Within r²SCAN, tetragonal barium dioxide is found to have a Fröhlich-model mass m* of valence-band holes of 3.3 m0 and a Fröhlich effective mass for electrons of 0.62 m0.

Ta5Te8 [C2/m] was studied in r2SCAN+rVV10, where its avg. Bader vol. (Ta) equals 16.3 Å^3 and its avg. Bader vol. (Te) equals 31.4 Å^3.

SrCoRhO₄ [Pnma, #62] was studied in HSE, where its theoretical bandgap energy equals 2.62 eV.

Within r²SCAN, Y₃Ru₂Sn₇ [Cmmm, #65] is found to have an Y 4d partial density of states at the Fermi level per eV per Y atom of 0.64, a Ru 4d partial density of states at the Fermi level per eV per Ru atom of 0.87, a Sn 5s partial density of states at the Fermi level per eV per Sn atom of 0.067 and a Sn 5p partial density of states at the Fermi level per eV per Sn atom of 0.32.

ZrNbMn4 [F-43m] (spins tetrahedral) was studied in rev-vdW-DF2, where its average DOS within approximately ±0.2 eV of the Fermi level equals 1.805 states/eV per atom and its highest spin moment of any atom equals 0.029 μB.

Within GGA-PBEsol, GaAl₂As₂Sb [I4̄m2, #119] (+2.25% uniaxial strain along [100]) is found to have a lowest ω_opt(Γ) (< 0 if imaginary) of 64.66 cm-1, an average lattice thermal conductivity at 300 K of 26.70 W/(m K), a 300 K lattice thermal conductivity (LTC) transverse to the c axis of 29.40 W/(m K) and an average lattice thermal conductivity of the isotopically pure crystal at 300 K of 27.07 W/(m K).

Cs3Ag3Sb2 [R-3m] was studied in r2SCAN+rVV10, where its avg. Bader vol. (Cs) equals 38.8 Å^3, its avg. Bader vol. (Ag) equals 28.7 Å^3 and its avg. Bader vol. (Sb) equals 43.6 Å^3.

Sc2TaNbO8 [P2] was studied in GGA-PBEsol, where its cell volume per atom equals 11.5 Å³/atom.

the hafnium diphosphide (001) surface [Pnma, #62] (P termination above P and, on the other side, P termination above Hf) was studied in r²SCAN, where its γ_avg equals 1.39 J/m2 and its average tensile surface stress (τ_11 + τ_22)/2 equals 1.3 N/m.

Within r2SCAN+rVV10, Y₄Sb₃ [I4̄3d, #220] is found to have an avg. Bader vol. (Y) of 18.0 Å^3 and an avg. Bader vol. (Sb) of 40.6 Å^3.

Si/Si0.03125Ge0.96875 on Ge(110) was studied in HSE06 with spin–orbit coupling, where its conduction band step from Si to Si₀.₀₃₁₂₅Ge₀.₉₆₈₇₅ equals 0.432 eV, its valence band step from Si₀.₀₃₁₂₅Ge₀.₉₆₈₇₅ to Si equals -0.553 eV, its theoretical energy gap of Si equals 0.845 eV and its theoretical energy gap of Si₀.₀₃₁₂₅Ge₀.₉₆₈₇₅ equals 0.724 eV.

GdSCl [P21/c] was studied in r2SCAN+rVV10, where its heat of formation equals -2.53 eV atom⁻¹.

chalcopyrite cadmium silicon diarsenide [I4̄2d, #122] was studied in r²SCAN, where its largest longitudinal component of the piezoelectric stress tensor in any direction equals 0.07 C m⁻², its maximum longitudinal piezoelectric coefficient d_33* equals 0.6 pC/N, its highest shear-mode piezoelectric charge coefficient equals 2.9 pC/N, its unsigned hydrostatic piezo coefficient d_h equals 0.0 pC/N, its maximum longitudinal piezoelectric voltage coefficient equals 5.2 mV m/N and its max. coupling kt² equals 0.0 %.

V₂Ru₅Ge [Pbam, #55] was studied in r²SCAN, where its V_zz at the V nucleus equals -2.17 ×10²¹ V/m², its asymmetry parameter η of the V EFG tensor equals 0.84, its V quadrupolar coupling constant C_Q (absolute value) equals 2.72 MHz, its highest ν_NQR(V) equals 0.539 MHz, its V_zz at the Ge nucleus equals 5.58 ×10²¹ V/m² and its asymmetry parameter η of the Ge EFG tensor equals 0.08.

HgBe2In2Cl6 [P-1] was studied in r2SCAN+rVV10, where its V_zz at the Be nucleus equals 0.25 ×10²¹ V/m², its asymmetry parameter η of the Be EFG tensor equals 0.70, its Be quadrupolar coupling constant C_Q (absolute value) equals 0.318 MHz, its highest ν_NQR(Be) equals 0.172 MHz and its asymmetry parameter η of the In EFG tensor equals 0.99.

YHf₄Ir₅ [P4/mmm, #123] was studied in r²SCAN (remark: elastically unstable), where its C11 equals 152 GPa, its C12 equals 228 GPa, its C13 equals 144 GPa, its C33 equals 313 GPa, its C44 equals 48.5 GPa and its C66 equals 74.8 GPa.

Within r²SCAN, CaPd₃F₉ [Cc, #9] is found to have a maximum sphere-projected spin moment of 1.23 μB, an avg. spin splitting (VBM − 1 eV to VBM) of 0.015 eV, a mean spin-splitting energy over the first 1 eV of the unoccupied bands of 0.025 eV and a min E(other magnetic orders) − min E(altermagnetic orders) of 3.9 meV per magnetic atom.

Ti₂Rh₂BiSb [Pm, #6] was studied in r²SCAN, where its E_above_hull equals 1 meV per atom, its E_coh equals 4.95 eV atom⁻¹, its theoretical density equals 8.95 g/cm3 and its ΔH_f (incl. SOC) equals -0.745 eV atom⁻¹.

Y₄MnN₅ [I4/m, #87] was studied in r²SCAN (remark: the magnetic order is undecided), where its net spin moment equals 0.00 μ_B/atom.

Ba2Sr2Se3Te [Pmmm] (+2% biaxial strain in the (001) plane, other dimensions held) was studied in GGA-PBEsol (remark: doubtful), where its effective mass of electrons equals 0.37 m0.

Within r²SCAN, CuPdPtSe₄ [Imma, #74] is found to have a shortest Cu–Se distance of 2.38 angstrom, a shortest Pt–Se distance of 2.52 angstrom and a shortest Pd–Se distance of 2.53 angstrom.

Within r²SCAN, Hf₂V₂C₃ [I4/mmm, #139] is found to have a theoretical bandgap energy of 0.00 eV.

Within r2SCAN+rVV10, K₂AcNpS₄ [P2/m, #10] is found to have a net spin moment of 0.00 μ_B/atom.

Cd₂ZnSe₃ [Imm2, #44] was studied in r²SCAN, where its n_a equals 2.547, its refractive index for light polarized along the b axis equals 2.558 and its refractive index for light polarized along the c axis equals 2.556.